DFT results

formula; symmetry; functional; result
Pt₃Pd₄; R3; HSE06; "conventional cell volume (hexagonal axes) 313.7 Å³; number of formula units Z 3; volume per atom 14.94 Å³"
La₃Pt₄Ga₄; Immm; PBEsol; unit cell volume (22 atoms) 454.1 Å³
AlSi₃N; Cc; r2SCAN; cell volume V (20 atoms) 320.2 Å³
sodium manganese trifluoride; R3; r2SCAN; "unit cell volume (hexagonal axes, Z = 24) 1578 Å³; volume per atom 13.15 Å³"
C₁₀F₈; P2₁/c; r2SCAN+D3(BJ)-ATM; cell volume V (36 atoms) 436.1 Å³
zinc-blende ZnO; -; PBEsol; conventional cell volume (8 atoms) 94.73 Å³
BeIn₂S₄; I4̄2m; r2SCAN; "cell volume V 319.6 Å³; number of formula units Z 2; volume per atom 22.83 Å³"
VPtGe; P2₁/m; r2SCAN; "conventional cell volume (Z = 2) 86.89 Å³; volume per atom 14.48 Å³"
MnCoP; P-62m; PBEsol; "unit cell volume 97.65 Å³; number of formula units Z 3; volume per atom 10.85 Å³"
FeCo3S8; R-3; MACE-MPA-0 (machine-learned potential); conventional cell volume (hexagonal axes, 36 atoms) 483.2 Å³
NbCoSi; F4̄3m; PET-OMat-S (machine-learned potential); "cell volume V 179.9 Å³; number of formula units Z 4"
TlCuF₆; R3̄; r2SCAN+rVV10; volume of the conventional unit cell (hexagonal axes, Z = 3) 299.0 Å³
lutetium oxyhydride; P4/nmm; vdW-DF-cx; "unit cell volume (Z = 2) 75.24 Å³; volume per atom 12.54 Å³"
TiZrTa₂Ge₂; I4mm; HSE12s; "unit cell volume 213.3 Å³; number of formula units Z 2"
germanium carbide; P6₃/mmc; PET-OMAD-S+D3(BJ) (machine-learned potential); "volume of the unit cell (4 atoms) 68.71 Å³; volume per atom 17.18 Å³"
Na₃LiCd₂Ge₂Se₈; P4̄; r2SCAN+rVV10; "cell volume 427.8 Å³; number of formula units Z 1; volume per atom 26.74 Å³"
Zr₂ReTc₃; R3̄m; r2SCAN; "cell volume V (hexagonal axes) 307.8 Å³; number of atoms in the cell 18"
AgCuAl2Te4; I-42m; HSE06; cell volume (Z = 2) 465.6 Å³
VNi; P2₁/m; OFR2; unit cell volume (4 atoms) 46.14 Å³
Cu2SiSSe2; Cmc21; PET-OMAD-S (machine-learned potential); conventional cell volume (Z = 4) 457.0 Å³
Ba₂TaOsO₆; P4/mmm; PBEsol; "cell volume 132.0 Å³; number of atoms in the cell 10"
YSc₃Ga₂N₆; Pmm2; PET-OMAD-S (machine-learned potential); "cell volume V 134.4 Å³; number of atoms in the cell 12"
NaLi₂AgI₄; I4̄2m; r2SCAN; "cell volume V 579.7 Å³; number of formula units Z 2"
DySc₄; I4/mmm; PBEsol; unit-cell volume (Z = 2) 244.9 Å³
Sc₆P₃TeSe₂; C2/m; PET-MAD-S 1.6 (machine-learned potential); unit-cell volume (24 atoms) 490.2 Å³
TaV₂ Laves phase; Fd3̄m; MS-B86bl; "cell volume V 357.7 Å³; number of atoms in the cell 24"
Mg₂Sc; Fd3̄m; PBEsol; unit-cell volume (24 atoms) 548.7 Å³
α-titanium; P6₃/mmc; PBE; cell volume V (2 atoms) 35.00 Å³
K2RuO3; Cmcm; r2SCAN; "volume of the unit cell 396.7 Å³; number of formula units Z 4"
AlGaP₂O₈; C2; r2SCAN; "unit cell volume 342.4 Å³; number of formula units Z 2"
Fe₃Co₃Ni₂; Pmmm; EAM (force field); unit-cell volume (Z = 1) 90.14 Å³
CsKAgInCl₆; P4/nmm; PBEsol; cell volume (Z = 2) 563.4 Å³